Calculated properties

## KRuO$_4$ (space group I4$_1$/a, No. 88)
r²SCAN results
unit cell volume (24 atoms): 402.7 Å³

## Mg2CuIn (space group I4/mmm)
r²SCAN results
unit cell volume: 149.5 Å³
number of formula units Z: 2

## MgPdInSb$_3$ (space group P3m1, No. 156)
r²SCAN+rVV10 results
unit cell volume: 480.8 Å³
number of formula units Z: 3

## Hf$_2$CuGa$_3$ (space group P3m1, No. 156)
r²SCAN results
volume of the unit cell (6 atoms): 98.28 Å³
volume per atom: 16.38 Å³